- hexagonal gallium antimonide (Ga2Sb) [P63/mmc, no. 194]: DFT (PBEsol) (remark: doubtful) average DOS within approximately ±0.2 eV of the Fermi level 0.400 states/eV per atom
- tetragonal cadmium tin selenide (CdSn3Se4) [P4/mmm, no. 123], (110) surface, thickness t = 8.8 Å: BLYP average DOS within approximately ±0.2 eV of the Fermi level 0.043 states/eV per atom
- hexagonal intermetallic NiAuPd3Al [P-6m2, no. 187]: PBEsol+SOC average DOS within approximately ±0.2 eV of the Fermi level 0.524 states/eV per atom
- tetragonal intermetallic Rh2ZnIn [P4/mmm, no. 123], ε_biax = +2% in the (110) plane, all other strains zero: HISS average DOS within approximately ±0.2 eV of the Fermi level 0.252 states/eV per atom, average Fermi velocity 8.187 10⁵ m/s, E_strain 15.33 meV/atom, average in-plane stress (tensile positive) 7.889 GPa